DFT results

r2SCAN+rVV10 gives HgNp2Br8 in C2/m a formation energy from the elements of -1.40 eV/atom.
r2SCAN+U+rVV10 gives Cs2InCrCl6 in Fm-3m a formation energy from the elements of -1.74 eV/atom.
PET-OMAD-S (machine-learned potential) predicts that ordered Ga0.25Al0.25In0.5P0.25As0.75 in No. 25 has a formation energy from the elements of -0.28 eV/atom.
r2SCAN+U gives Ni2Mo3O8 (nickel molybdenum oxide) in No. 186 a formation energy from the elements of -1.67 eV/atom.